DFT results

Within r2SCAN, tetragonal YNiSb2 [P4/nmm, No. 129] is found to have a width of hyperbolic range of 0.00 eV and a mean interband ε2 from 800 to 2500 nm of 37.
Within r2SCAN, a (103)-oriented surface of tetragonal GdCu2Si2 [I4/mmm, No. 139] (terminated by Cu over Si) is found to have an outer atoms move out from slab middle (Cu) of -0.31 Å.
Ni7Mg [Fm-3m] (-1% biaxial strain in the (001) plane) was studied in PBEsol, where its density of states within about 0.2 eV of the Fermi level equals 1.258 states/eV per atom, its spin polarisation near the Fermi level equals -62.73 %, its largest spin moment on one atom equals 0.440 μB, its magnetocrystalline anisotropy (positive for an easy axis) equals -0.005 meV/atom, its magnetocrystalline anisotropy per volume (positive for an easy axis) equals -0.068 MJ/m³ and its orbital moment of the most magnetic element equals 0.031 μB.
Within r2SCAN, tetragonal BaAu2ZnAl [I-4m2, No. 119] is found to have a states at the Fermi level of 0.47 per eV per atom.